First-principles data

tetragonal MgZr4Zn5 (space group P4/mmm) / r2SCAN / energy above the convex hull 47 meV per atom / cohesive energy per atom 3.44 eV atom⁻¹ / density of states at the Fermi energy 0.36 per eV per atom / Sommerfeld parameter γ from the bare DOS at E_F 8.4 mJ/(mol K²) / ρ 6.54 g/cm^3
monoclinic Y4GaI5 (space group C2/m) / r2SCAN+rVV10 / energy above the convex hull 4 meV per atom / cohesive energy per atom 4.08 eV atom⁻¹ / density of states at the Fermi energy 0.45 per eV per atom / Sommerfeld parameter γ from the bare DOS at E_F 10.7 mJ/(mol K²) / ρ 5.25 g/cm^3 / formation energy E_f calculated with spin–orbit coupling (SOC) -1.297 eV atom⁻¹